First-principles data

1. Hg₂CdS₃ [#9], n-type carriers: HSE06+SOC S (300 K, doping 1e+18 cm⁻³) -202 μV K⁻¹, S (300 K, doping 1e+19 cm⁻³) -67 μV K⁻¹
2. CIPS (copper indium thiophosphate) [#9], positive charge carriers (holes): HSE06+SOC S (300 K, doping 1e+18 cm⁻³) 690 μV K⁻¹, S (300 K, doping 1e+19 cm⁻³) 492 μV K⁻¹, S (300 K, doping 1e+20 cm⁻³) 297 μV K⁻¹, S (300 K, doping 1e+21 cm⁻³) 121 μV K⁻¹
3. Ba₃SrBi₂O₉ [#164], n-type carriers: r²SCAN+SOC (remark: The undoped crystal's own electrons and holes change the coefficient by 10 μV/K or more up to 10¹⁹ per cm³ at 900 K, and the second set's often at heavier doping and lower temperature too. Those values hang on the gap, and on giving electrons and holes the same relaxation time. r2SCAN usually makes a gap too narrow) S (300 K, doping 1e+18 cm⁻³) -320 μV K⁻¹, S (300 K, doping 1e+19 cm⁻³) -141 μV K⁻¹, S (300 K, doping 1e+20 cm⁻³) -40 μV K⁻¹
4. PtGeS₃ [#12], n-type carriers: HSE06+SOC S (300 K, doping 1e+18 cm⁻³) -369 μV K⁻¹, S (300 K, doping 1e+19 cm⁻³) -181 μV K⁻¹, S (300 K, doping 1e+20 cm⁻³) -54 μV K⁻¹
5. ordered RuSb₀.₅As₁.₅ [#6], n-type carriers: r²SCAN+SOC (remark: The undoped crystal's own electrons and holes change the coefficient by 10 μV/K or more up to 10¹⁸ per cm³ at 300 K, up to 10¹⁹ at 600 K and up to 10²⁰ at 900 K, and the second set's often at heavier doping and lower temperature too. Those values, of which some even have their sign reversed, hang on the gap, and on giving electrons and holes the same relaxation time. r2SCAN usually makes a gap too narrow. HSE06 gives these bands a gap of 0.64 eV) S (300 K, doping 1e+18 cm⁻³) -525 μV K⁻¹, S (300 K, doping 1e+19 cm⁻³) -343 μV K⁻¹, S (300 K, doping 1e+20 cm⁻³) -163 μV K⁻¹, S (300 K, doping 1e+21 cm⁻³) -59 μV K⁻¹
6. AgMg2F5 [Cmcm], electrons: r²SCAN+SOC S (300 K, doping 1e+18 cm⁻³) -423 μV K⁻¹, S (300 K, doping 1e+19 cm⁻³) -231 μV K⁻¹, S (300 K, doping 1e+20 cm⁻³) -78 μV K⁻¹
7. RbAuBr₄ (rubidium tetrabromoaurate(III)) [#14], n-type carriers: r²SCAN+SOC (remark: The undoped crystal's own electrons and holes change the coefficient by 10 μV/K or more up to 10¹⁸ per cm³ at 900 K, and the second set's often at heavier doping and lower temperature too. Those values hang on the gap, and on giving electrons and holes the same relaxation time. r2SCAN usually makes a gap too narrow) S (300 K, doping 1e+18 cm⁻³) -718 μV K⁻¹, S (300 K, doping 1e+19 cm⁻³) -519 μV K⁻¹, S (300 K, doping 1e+20 cm⁻³) -320 μV K⁻¹, S (300 K, doping 1e+21 cm⁻³) -115 μV K⁻¹
8. Ag₂BeGeS₄ [#82], positive charge carriers (holes): HSE06+SOC S (300 K, doping 1e+18 cm⁻³) 679 μV K⁻¹, S (300 K, doping 1e+19 cm⁻³) 483 μV K⁻¹, S (300 K, doping 1e+20 cm⁻³) 303 μV K⁻¹, S (300 K, doping 1e+21 cm⁻³) 145 μV K⁻¹
9. WTe₂ (tungsten telluride) [#187], n-type carriers: r²SCAN+SOC (remark: The undoped crystal's own electrons and holes change the coefficient by 10 μV/K or more up to 10¹⁹ per cm³ at 900 K, and the second set's often at heavier doping and lower temperature too. Those values hang on the gap, and on giving electrons and holes the same relaxation time. r2SCAN usually makes a gap too narrow) S (300 K, doping 1e+18 cm⁻³) -580 μV K⁻¹, S (300 K, doping 1e+19 cm⁻³) -383 μV K⁻¹, S (300 K, doping 1e+20 cm⁻³) -197 μV K⁻¹, S (300 K, doping 1e+21 cm⁻³) -62 μV K⁻¹
10. beta-zinc diphosphide, n-type carriers: r²SCAN+SOC (remark: The undoped crystal's own electrons and holes change the coefficient by 10 μV/K or more up to 10¹⁸ per cm³ at 900 K, and the second set's often at heavier doping and lower temperature too. Those values hang on the gap, and on giving electrons and holes the same relaxation time. r2SCAN usually makes a gap too narrow. HSE06 gives these bands a gap of 1.45 eV) S (300 K, doping 1e+18 cm⁻³) -442 μV K⁻¹, S (300 K, doping 1e+19 cm⁻³) -262 μV K⁻¹, S (300 K, doping 1e+20 cm⁻³) -154 μV K⁻¹, S (300 K, doping 1e+21 cm⁻³) -45 μV K⁻¹
11. AgBiCr₄O₁₄ [#79], positive charge carriers (holes): r²SCAN+SOC (remark: The holes are so heavy that they may hop rather than move in bands, which the calculation assumes) S (300 K, doping 1e+18 cm⁻³) 767 μV K⁻¹, S (300 K, doping 1e+19 cm⁻³) 568 μV K⁻¹, S (300 K, doping 1e+20 cm⁻³) 369 μV K⁻¹, S (300 K, doping 1e+21 cm⁻³) 160 μV K⁻¹
12. ThSiS [#139], positive charge carriers (holes): HSE06+SOC S (300 K, doping 1e+18 cm⁻³) 57 μV K⁻¹, S (300 K, doping 1e+19 cm⁻³) 56 μV K⁻¹, S (300 K, doping 1e+20 cm⁻³) 53 μV K⁻¹